| Crystal | Symmetry | System | Method | Remark | Result | measured |
|---|---|---|---|---|---|---|
| Tl3B3S10 | P-1 | (101) surface, ending in Tl over 2 Tl, from the bulk band edges | DFT-HSE06 | - | surface electron affinity χ 2.7 eV | - |
| α-Al2O3 | R-3c | (10-11) surface, ending in O over Al, O and Al, from the bulk band edges | DFT-HSE06 | - | surface electron affinity χ 1.3 eV | Al2O3 (phase not stated): surface electron affinity = 1.92 eV |
| Ba3Ta2VO9(01-11) slab | P-3m1, #164 | Ta2VO6 termination above Ba3O3, from the bulk band edges | r2SCAN+U | The ionisation energy lies outside the usual range, so it may be wrong | surface electron affinity χ 2.4 eV | - |
| SnMgSSe | - | 2D sheet, under an in-plane biaxial strain of +2.25% | DFT-r2SCAN | doubtful | electron affinity χ 4.3 eV | - |
| La3BiO7(001) slab | Cmcm, #63 | 2 O termination above LaBi, from the bulk band edges | DFT-HSE06 | - | surface electron affinity χ 3.8 eV | - |
| GaAl3N4(10-1) slab | Cm, #8 | Al2N2 termination above GaAlN2, from the bulk band edges | DFT-r2SCAN | - | surface electron affinity χ 2.0 eV | - |
| RbNa5As2(010) slab | Immm, #71 | 13.4 Å thick | TASK | - | surface electron affinity χ 1.0 eV | - |
| CaZrTeO6(10-12) slab | P-31c, #163 | O termination above O, O and O, from the bulk band edges | DFT-r2SCAN | - | surface electron affinity χ 3.8 eV | - |
| Ba2ZnS3(013) slab | Pnma, #62 | Zn termination above Ba, from the bulk band edges | r2SCAN+rVV10 | - | surface electron affinity χ 2.2 eV | - |
| RbBiSiS4(10-2) slab | P2_1/c, #14 | Bi termination above 2 S, from the bulk band edges | r2SCAN+rVV10 | - | surface electron affinity χ 3.4 eV | - |
| Ca2Sb2O2Se3 | C2/m | (100) surface, ending in half a plane of Se over Ca, from the bulk band edges | DFT-HSE06 | - | surface electron affinity χ 3.6 eV | - |
| Hf2Pd2InBi | I-42d | (110) surface, ending in Hf2Pd2InBi over Hf2Pd2InBi, from the bulk band edges | DFT-HSE06 | - | surface electron affinity χ 3.9 eV | - |
| Al3AsSb2(100) slab | I-4m2, #119 | 8.5 Å thick | TASK | - | surface electron affinity χ 3.7 eV | - |
| Ag2InGaSe2Te2(100) slab | C2, #5 | 12.5 Å thick | DFT-PBEsol | - | surface electron affinity χ 5.2 eV | - |
| Ca4O(PO4)2(001) slab | P2_1, #4 | a half layer of Ca2O6 termination above O, from the bulk band edges | DFT-r2SCAN | - | surface electron affinity χ 0.6 eV | - |
| Mo3Se4S2(0001) slab | P3m1, #156 | Se termination above Mo, Se and S, from the bulk band edges | DFT-HSE06 | - | surface electron affinity χ 4.7 eV | - |